Calculated properties

crystal & symmetry & system & method & remark & result \\
\hline
Cs2CuPu3O12 & #2 & - & r2SCAN+U & - & average Bader charge of Cs 0.92 e; average Bader charge of Cu 1.34 e; average Bader charge of Pu 2.76 e; average Bader charge of O -0.95 e \\
Co2MnAl & Fm-3m & (111) surface, ending in Co over Al & DFT (r2SCAN) & - & E_vac − EF 4.10 eV \\
TiNbN2 & #123 & (001) biaxial strain, ε = -1.6% & DFT (r2SCAN) & doubtful & strain energy Es 11.87 meV atom⁻¹ \\
La2CoPdO6 & P21/c & - & r2SCAN+U & - & hole effective mass at 7° from the normal to the ab plane 0.84 m₀; effective mass of holes in the b direction 2.2 m₀; hole effective mass mh* at 7° from [100] 2.6 m₀ \\
TiPtGe(100) (F-43m)/SrS(100) (Fm-3m) heterojunction & - & - & r2SCAN+rVV10 with HSE06 band edges & - & VBM of the film relative to the substrate 2.66 eV; CBM of the film relative to the substrate 0.744 eV \\
Cd4TeSe2S & I-42m & - & r2SCAN + SOC & The undoped crystal's own electrons and holes change the coefficient by 10 μV/K or more up to 10¹⁸ per cm³ at 900 K, and the second set's often at heavier doping and lower temperature too. Those values hang on the gap, and on giving electrons and holes the same relaxation time. r2SCAN usually makes a gap too narrow. HSE06 gives these bands a gap of 1.43 eV & undoped electrical conductivity over relaxation time along the a axis at 600 K 0.00019 ×10¹⁸ per Ω m s; undoped electrical conductivity over relaxation time along the a axis at 900 K 0.0098 ×10¹⁸ per Ω m s; relaxation-time-normalized electrical conductivity of the undoped crystal parallel to the c axis at 600 K 0.00020 ×10¹⁸ per Ω m s; relaxation-time-normalized electrical conductivity of the undoped crystal parallel to the c axis at 900 K 0.010 ×10¹⁸ per Ω m s \\
K2YF5 & #62 & evaluated at temperature T = 300 K & DFT (r2SCAN) & - & median MFP of heat-carrying phonons 9.5 nm; κ-weighted median phonon speed 2.2 km/s; median phonon scattering time for heat-carrying modes 3.6 ps \\
ZrMo2Se8 & #12 & - & DFT (LDA) & doubtful: it includes the strain energy of another functional's geometry & E_form -0.34 eV/atom \\